Simulation summary

compound, functional, remark, result
Au7In3, r²SCAN, -, relative formation volume ΔVf/V_elements -4.80 %; formation energy -164 kJ/mol; energy relative to competing phases -3.4 kJ/mol; elastic modulus 64.8 GPa; B0 113 GPa; shear modulus G 23 GPa
Au10In3 with Pb on 3 of 6 In sites, r²SCAN, it fails the test of stability, relative formation volume ΔVf/V_elements -1.53 %; formation energy -0.0661 eV/atom; energy relative to competing phases 0.021 eV/atom
AuSn4 (Au → Cu substitution at 2 of 4 Au sites), r²SCAN, -, relative formation volume ΔVf/V_elements -1.04 %; formation energy -0.0195 eV/atom; energy relative to competing phases 0.042 eV/atom
NiSb with Au on 2 of 10 Ni sites and Al on 4 of 10 Sb sites, r²SCAN, it fails the test of stability, relative formation volume ΔVf/V_elements -10.28 %; formation energy -0.2884 eV/atom; energy relative to competing phases 0.0951 eV/atom
Ag3In with Ni on 5 of 15 Ag sites, r²SCAN, it fails the test of stability, relative formation volume ΔVf/V_elements -8.20 %; formation energy 0.00767 eV/atom; energy relative to competing phases 0.11 eV/atom
Ni3In7, r²SCAN, -, relative formation volume ΔVf/V_elements -10.2 %; formation energy -176 kJ/mol; energy relative to competing phases -15 kJ/mol; elastic modulus 129 GPa; B0 88 GPa; shear modulus G 52 GPa
CuGa2 (Cu → Fe substitution at 1 of 7 Cu sites), r²SCAN, -, relative formation volume ΔVf/V_elements -8.82 %; formation energy -0.0771 eV/atom; energy relative to competing phases 0.0077 eV/atom
Ni3Sn2 (Sn → Al substitution at 2 of 8 Sn sites), r²SCAN, -, relative formation volume ΔVf/V_elements -11.7 %; formation energy -0.311 eV/atom; energy relative to competing phases 0.034 eV/atom
Cu5Zn8 (Cu → Ag substitution at 4 of 10 Cu sites), r²SCAN, -, relative formation volume ΔVf/V_elements -2.45 %; formation energy -0.0848 eV/atom; energy relative to competing phases 0.0041 eV/atom
NiGa with Au substituted for 2 of the 10 Ni atoms and Sn for 1 of the 10 Ga atoms, r²SCAN, it fails the test of stability, relative formation volume ΔVf/V_elements -14.5 %; formation energy -0.225 eV/atom; energy relative to competing phases 0.15 eV/atom
Pt2Al3 (Al → Ga substitution at 5 of 12 Al sites), r²SCAN, -, relative formation volume ΔVf/V_elements -2.54 %; formation energy -0.905 eV/atom; energy relative to competing phases 0.016 eV/atom
Ag9In4 with Cu substituted for 4 of the 36 Ag atoms and Zn for 3 of the 16 In atoms, r²SCAN, -, relative formation volume ΔVf/V_elements -5.64 %; formation energy -0.0452 eV/atom; energy relative to competing phases 0.012 eV/atom
AgIn2 with Pd substituted for 1 of the 8 Ag atoms and Al for 5 of the 16 In atoms, r²SCAN, it fails the test of stability, relative formation volume ΔVf/V_elements -1.69 %; formation energy -0.0385 eV/atom; energy relative to competing phases 0.081 eV/atom
Ag3Sb with Cu on 4 of 18 Ag sites, r²SCAN, -, relative formation volume ΔVf/V_elements -5.59 %; formation energy 0.0858 eV/atom; energy relative to competing phases 0.086 eV/atom
NiSn (Ni → Au substitution at 1 of 10 Ni sites), r²SCAN, -, relative formation volume ΔVf/V_elements -9.58 %; formation energy -0.261 eV/atom; energy relative to competing phases 0.0038 eV/atom
CuSn (Sn → Al substitution at 5 of 10 Sn sites), r²SCAN, it fails the test of stability, relative formation volume ΔVf/V_elements 1.06 %; formation energy -0.0332 eV/atom; energy relative to competing phases 0.1399 eV/atom
Cu5Sn4 (Cu → Au substitution at 3 of 15 Cu sites), r²SCAN, -, relative formation volume ΔVf/V_elements -4.59 %; formation energy -0.0599 eV/atom; energy relative to competing phases 0.021 eV/atom
Cu2Al3 with Au on 1 of 8 Cu sites and Zn on 5 of 12 Al sites, r²SCAN, -, relative formation volume ΔVf/V_elements 4.61 %; formation energy -0.208 eV/atom; energy relative to competing phases 0.016 eV/atom
Pt2Ga3, r²SCAN, -, relative formation volume ΔVf/V_elements -7.18 %; formation energy -310.0 kJ/mol; energy relative to competing phases 2.75 kJ/mol; elastic modulus 128 GPa; B0 152 GPa; shear modulus G 47 GPa
Ni3In7 (In → Zn substitution at 7 of 14 In sites), r²SCAN, it fails the test of stability, relative formation volume ΔVf/V_elements -4.20 %; formation energy -0.0682 eV/atom; energy relative to competing phases 0.13 eV/atom
Ag9In4 (Ag → Cu substitution at 18 of 36 Ag sites), r²SCAN, -, relative formation volume ΔVf/V_elements -7.64 %; formation energy -0.0174 eV/atom; energy relative to competing phases 0.0296 eV/atom
AuIn2 with Fe substituted for 2 of the 7 Au atoms and Zn for 4 of the 14 In atoms, r²SCAN, it fails the test of stability, relative formation volume ΔVf/V_elements 3.66 %; formation energy -0.117 eV/atom; energy relative to competing phases 0.10 eV/atom
Ag3Sn (Sn → Pb substitution at 2 of 6 Sn sites), r²SCAN, -, relative formation volume ΔVf/V_elements -4.63 %; formation energy 0.0138 eV/atom; energy relative to competing phases 0.023 eV/atom
Au3In2 (In → Bi substitution at 1 of 8 In sites), r²SCAN, -, relative formation volume ΔVf/V_elements 0.473 %; formation energy -0.181 eV/atom; energy relative to competing phases 0.0098 eV/atom
Pt3Sb, r²SCAN, -, relative formation volume ΔVf/V_elements -13.2 %; formation energy -71.6 kJ/mol; energy relative to competing phases 20.0 kJ/mol; elastic modulus 130 GPa; B0 188 GPa; shear modulus G 47 GPa
NiBi3, r²SCAN, -, relative formation volume ΔVf/V_elements -8.64 %; formation energy 10.00 kJ/mol; energy relative to competing phases 10.0 kJ/mol; elastic modulus 25.3 GPa; B0 22 GPa; shear modulus G 10 GPa
Cu4Al with Ag substituted for 6 of the 16 Cu atoms and Sn for 1 of the 4 Al atoms, r²SCAN, -, relative formation volume ΔVf/V_elements -2.57 %; formation energy -0.0504 eV/atom; energy relative to competing phases 0.076 eV/atom
Ni3Sn2 with Ga on 4 of 8 Sn sites, r²SCAN, -, relative formation volume ΔVf/V_elements -12.2 %; formation energy -0.298 eV/atom; energy relative to competing phases 0.020 eV/atom
CuGa2 with Fe on 1 of 7 Cu sites and Sb on 3 of 14 Ga sites, r²SCAN, it fails the test of stability, relative formation volume ΔVf/V_elements -8.48 %; formation energy 0.00895 eV/atom; energy relative to competing phases 0.15 eV/atom
Ag2Ga (Ga → Bi substitution at 2 of 9 Ga sites), r²SCAN, it fails the test of stability, relative formation volume ΔVf/V_elements -5.77 %; formation energy 0.0500 eV/atom; energy relative to competing phases 0.058 eV/atom
AuSn2 (Sn → Ga substitution at 2 of 16 Sn sites), r²SCAN, -, relative formation volume ΔVf/V_elements 2.13 %; formation energy -0.1606 eV/atom; energy relative to competing phases 0.0174 eV/atom
PtAl (Al → Zn substitution at 1 of 12 Al sites), r²SCAN, -, relative formation volume ΔVf/V_elements -6.54 %; formation energy -1.06 eV/atom; energy relative to competing phases 0.011 eV/atom